Simulation summary

According to HSE06, cesium lanthanum cadmium sulfide (CsLaCdS3) (Cmcm) has a net magnetic moment of 0.00 μB/formula unit.
At the PBEsol level, L10-ordered MnGa (remark: other calculations of this phase find no net moment) shows a net magnetic moment of 2.49 μB/formula unit.
At the optB88-vdW+SOC level, K2RuF6 (P-3m1) (remark: other calculations of this phase find no net moment) shows a net magnetic moment of 1.98 μB/formula unit.
At the PBEsol level, molybdenum manganese selenide (MoMn3Se4) (P-43m) (remark: doubtful; another spin order may be lower) shows a net magnetic moment of 9.03 μB/formula unit.
At the r2SCAN level, VIn2Ga2 intermetallic (Fmmm) (remark: another spin order may be lower) shows a net magnetic moment of 0.95 μB/formula unit.
At the r²SCAN+U level, rubidium palladium chromium fluoride (RbPdCrF6) (Pmmm) shows a net magnetic moment of 0.00 μB/formula unit.
At the r²SCAN+rVV10 level, elpasolite Cs2NaScBr6 (Fm-3m) shows a net magnetic moment of 0.00 μB/formula unit.
At the r2SCAN level, FeCo3Ni3 intermetallic (P63/m) shows a net magnetic moment of 10.2 μB/formula unit.
According to OFR2, CaFeAs2O6 (R3) (remark: another spin order may be lower) has a net magnetic moment of 4.0 μB/formula unit.
At the r2SCAN level, sodium platinum oxide (Na2PtO2) (Immm) shows a net magnetic moment of 0.00 μB/formula unit.
According to r2SCAN, lithium manganese carbide (LiMnC) (Fddd) has a net magnetic moment of 0.00 μB/formula unit.
According to r²SCAN+rVV10, ZrBrCl (R3m) has a net magnetic moment of 0.00 μB/formula unit.